At the TM level, Rh2CuAl (P4/mmm) shows a volume of the unit cell of 51.58 Å³ and a number of formula units Z of 1.
According to MACE-MPA-0 (machine-learned potential), Ga3AlNSb3 (Cm) has a volume of the unit cell (16 atoms) of 392.4 Å³.